First-principles data

Crystal & Symmetry & Functional & Average spin moment m$_{s}$ per Co site including the moments it induces [Bohr magnetons] \\
\hline
Zr2Co2In & P4/mbm & DFT-r2SCAN & 0.95 \\